First-principles data

InGa₂P₃ (space group P3m1, No. 156)
functional: PW91
volume of the conventional unit cell (Z = 1): 138.3 Å³
volume per atom: 23.04 Å³

Ni4AgPdSn8 (space group C2/m)
functional: HSE06
volume of the conventional unit cell: 540.9 Å³
number of atoms in the cell: 28
volume per atom: 19.32 Å³

chalcopyrite AgAlS2 (space group I-42d)
functional: r²SCAN+rVV10
volume of the conventional unit cell: 335.4 Å³
number of atoms in the cell: 16

Na3La2YGe3 (space group Amm2)
functional: r2SCAN
volume of the conventional unit cell (Z = 2): 461.2 Å³

SmCrTeO₆ (space group P3̄1c, No. 163)
functional: r²SCAN+U
volume of the conventional unit cell (Z = 2): 229.3 Å³

Y₃CuAs₂O₂ (space group P6̄m2, No. 187)
functional: r²SCAN+rVV10
volume of the conventional unit cell (Z = 2): 288.2 Å³
volume per atom: 18.01 Å³

Mg₃₂Pt₁₆AlSn₁₅ (space group Fmm2, No. 42)
functional: MS2
volume of the conventional unit cell (256 atoms): 4959 Å³

rocksalt AgCl
functional: HSEsol
volume of the conventional unit cell: 164.8 Å³
number of atoms in the cell: 8

Cd₂Mg₃Se₂Te₃ (space group Cm, No. 8)
functional: r2SCAN
volume of the conventional unit cell: 627.8 Å³
number of formula units Z: 2

CsCoS2 (space group Immm)
functional: r2SCAN
volume of the conventional unit cell: 460.5 Å³
number of atoms in the cell: 16

Sn₃Si₅ (space group Pm, No. 6)
functional: PBE
volume of the conventional unit cell (16 atoms): 409.0 Å³
volume per atom: 25.56 Å³

TlBi (space group P4/mmm, No. 123)
functional: PBE+D3(BJ)
volume of the conventional unit cell: 61.08 Å³
number of formula units Z: 1